First-principles data

r2SCAN gives Cs4(O2)6Cl (space group Im-3) an E_f of -0.7 eV per atom.

r2SCAN predicts that the zirconium platinum germanide ZrPtGe (space group P-62m) has an E_f of -1.0 eV per atom.

HSE06 predicts that alpha′-Ag3In (space group Pm-3m) (remark: doubtful: it includes the strain energy of another functional's geometry) has an E_f of -0.1 eV per atom.

r2SCAN gives the barium vanadium nitride Ba3V2N4 (space group Imma) an E_f of -1.1 eV per atom.

BEEF-vdW predicts that the lanthanum copper aluminum germanide LaCuAl4Ge2 (space group R-3m) has an E_f of -0.3 eV per atom.

LAK gives intermetallic Sc2Ru3Sn (space group P-3m1) (remark: doubtful: it includes the strain energy of another functional's geometry) an E_f of -0.6 eV per atom.

r2SCAN+rVV10 predicts that a randomly mixed alloy of W(S0.111Se0.889)2 (space group P63/mmc) has an E_f of -0.6 eV per atom.

r2SCAN predicts that FrLiSO4 (space group Pnma) has an E_f of -2.0 eV per atom.

PBEsol predicts that the samarium rhodium phosphide SmRhP (space group I41md) has an E_f of -1.2 eV per atom.

r2SCAN gives intermetallic Sr3Ni4Ga4 (space group I-43m) an E_f of -0.4 eV per atom.

r2SCAN predicts that intermetallic Ti6Ir5Cu (space group Cmmm) has an E_f of -0.8 eV per atom.

r2SCAN+U predicts that Cu2Sc2O5 (space group P21/m) has an E_f of -2.5 eV per atom.